Computed values

r2SCAN+rVV10 with HSE06 band edges predicts that the Al (001)/monoclinic tungsten trioxide-structured WO3 (001) interface has a barrier height ΦBn of 0.03 eV.
r²SCAN gives intermetallic Cu2TiGa in F-43m a density of electronic states at εF of 0.51 per eV per atom.
r2SCAN+rVV10 with HSE06 band edges predicts that Li incorporated on the Zn sublattice (LiZn) in chalcopyrite SnZnSb2 (in the growth environment that most promotes this defect) has an E_form (EF at midgap) of 0.43 eV.
r2SCAN+rVV10 with HSE06 band edges predicts that Mg on In's site in InGaS3 in Cmc21 (in the growth that favours it most) (remark: further charges may be stable) has a formation energy at the VBM for charge state +3 of 0.53 eV, a formation energy at the VBM for charge state +1 of 0.63 eV, a formation energy at the VBM for charge state 0 of 1.15 eV and a formation energy at the VBM for charge state -1 of 1.76 eV.
r²SCAN gives CuSi2P3 in Imm2 (at a temperature of 300 K) a wavenumber below which modes carry 50% of the heat in a polycrystal with 100 nm grains of 108 cm⁻¹ and a wavenumber below which modes carry 90% of the heat in a polycrystal with 100 nm grains of 207 cm⁻¹.
r2SCAN+rVV10 gives the iron zirconium bromide FeZr6Br12 in R-3 a rigidity modulus of 19 GPa and an elastic modulus (E) of 47 GPa.
HSE06 predicts that Tb3NS3 in Pnma (remark: 4f levels left out) has a calculated smallest direct gap of 2.22 eV.
r²SCAN gives intermetallic VPdAu in Pmmn a calculated energy band gap of 0.00 eV.
r2SCAN+SOC gives the barium iron rhodium oxide Ba3Fe2RhO9 in P-3m1 a MCA constant of 0.038 MJ/m³ and a magnetic anisotropy energy (MAE) of 0.016 meV per magnetic atom.
r²SCAN gives intermetallic LaY2Mg3Pt3 in Amm2 a La quadrupolar asymmetry parameter ηQ of 0.24, an electric field gradient Vzz at Y of 2.24 ×10²¹ V/m² and an Y quadrupolar asymmetry parameter ηQ of 0.98.
HSE06 predicts that the thallium strontium chromium fluoride TlSrCrF6 in Imma has a calculated smallest direct gap of 4.53 eV and a calculated band gap including spin-orbit coupling of 4.41 eV.
r²SCAN gives the lanthanum manganese copper silicide LaMnCuSi2 in I-4m2 an intensity reflection coefficient at 450 nm of 46 %, an intensity reflection coefficient at 550 nm of 48 %, an intensity reflection coefficient at 633 nm of 50 % and an intensity reflection coefficient at 650 nm of 50 %.